Calculated properties

Zn2SiO4-V in Imma, at 300 K / r2SCAN / lattice thermal conductivity along the a axis: 6.0 W/(m·K) / lattice thermal conductivity along the b axis: 4.7 W/(m·K) / lattice thermal conductivity along the c axis: 4.0 W/(m·K)
NbMoSi<sub>2</sub>C<sub>4</sub> in P3m1, substitutional P impurity at the Si site (P<sub>Si</sub>) (site 1 of 2), on 1 of 8 sublattice sites / HSE06 / substitution energy: 0.58 eV
BaPdO<sub>3</sub> in P6<sub>3</sub>mc / HSE06 / calculated band gap: 3.46 eV
Rb<sub>3</sub>Cu<sub>3</sub>P<sub>2</sub> in R-3m / r2SCAN+rVV10 / V<sub>zz</sub>(Cu): -10.4 ×10²¹ V/m² / EFG asymmetry parameter η at the Cu site: 0.10 / Cu quadrupolar coupling constant C<sub>Q</sub> (absolute value): 55.3 MHz / highest NQR transition frequency for Cu: 27.7 MHz / V<sub>zz</sub>(P): -0.098 ×10²¹ V/m² / EFG asymmetry parameter η at the P site: 0.00
Zr<sub>5</sub>Bi<sub>3</sub>N in P6<sub>3</sub>/mcm / r2SCAN / perceptual lightness L*: 77 / colour parameter a*: 0.00 / CIE 1976 b* coordinate: 3 / chroma C*: 3
Hf2W7 in P-3m1, -3% biaxial strain in the (0001) plane / r2SCAN+rVV10 / DOS near E<sub>F</sub> (about ±0.2 eV): 0.591 states/eV per atom
Na2ZnB6O11 in C2/c, (20-1) surface, ending in half a plane of B over O, from the bulk band edges / HSE06 / surface ionization potential: 7.74 eV
NiAuSn<sub>4</sub> in P2<sub>1</sub>/c / PBEsol / mean atomic volume: 22.5 Å3/atom
Pt4Ge3Si in Pm / r2SCAN / worst-axis resistivity scaling figure of merit ρ<sub>0</sub> × λ: 23.0 ×10⁻¹⁶ Ω m²
AgSbOS in P2<sub>1</sub> / r2SCAN / average QTAIM atomic volume of Ag: 23.0 Å^3 / average QTAIM atomic volume of Sb: 22.7 Å^3 / average QTAIM atomic volume of O: 15.6 Å^3 / average QTAIM atomic volume of S: 25.0 Å^3
La<sub>5</sub>AlTe<sub>4</sub> in I4/m / r2SCAN+rVV10 / V<sub>zz</sub>(Al): 0.81 ×10²¹ V/m² / EFG asymmetry parameter η at the Al site: 0.00 / Al quadrupolar coupling constant C<sub>Q</sub> (absolute value): 2.89 MHz / highest NQR transition frequency for Al: 0.867 MHz / V<sub>zz</sub>(Te): 3.54 ×10²¹ V/m² / EFG asymmetry parameter η at the Te site: 0.42
Ba<sub>2</sub>Zn<sub>2</sub>Sb<sub>2</sub>O in P6<sub>3</sub>/mmc / r2SCAN+rVV10 / number of electrons in occupied 5p states per Ba atom: 5.9 / mean energy of the filled barium 5p states measured from the valence band edge: -13.16 eV / number of electrons in occupied 3d states per Zn atom: 10 / mean energy of the filled zinc 3d states measured from the valence band edge: -7.16 eV / number of electrons in occupied 5s states per Sb atom: 1.8 / mean energy of the filled antimony 5s states measured from the valence band edge: -9.02 eV
AgAuTe4 in P2/c / r2SCAN+rVV10 / Ag 4d projected DOS at the Fermi level (states/eV per Ag atom): 0.013 / Au 5d projected DOS at the Fermi level (states/eV per Au atom): 0.016 / Te 5s projected DOS at the Fermi level (states/eV per Te atom): 0.002 / Te 5p projected DOS at the Fermi level (states/eV per Te atom): 0.048
Pt<sub>3</sub>Ni<sub>2</sub>In in P4/mmm / PBEsol+SOC / calculated band gap: 0.00 eV
Ba<sub>2</sub>ZnAsN in P2<sub>1</sub>/m, holes / r2SCAN + SOC (remark: The undoped crystal's own electrons and holes change the coefficient by 10 μV/K or more up to 10¹⁸ per cm³ at 900 K, and the second set's often at heavier doping and lower temperature too. Those values hang on the gap, and on giving electrons and holes the same relaxation time. r2SCAN usually makes a gap too narrow. HSE06 gives these bands a gap of 1.31 eV) / absolute Seebeck coefficient S(T = 300 K) at doping level N = 1e+18 cm⁻³: 511 uV/K / absolute Seebeck coefficient S(T = 300 K) at doping level N = 1e+19 cm⁻³: 313 uV/K / absolute Seebeck coefficient S(T = 300 K) at doping level N = 1e+20 cm⁻³: 120 uV/K
TiO<sub>2</sub>, F interstitial migration, anatase, 1+ charge state / RPA+ on r2SCAN's orbitals (remark: At the highest saddle the closed shell isn't the lowest electronic state; this method missed its lab check) / migration barrier in the (0 0 1) plane: 2.60 eV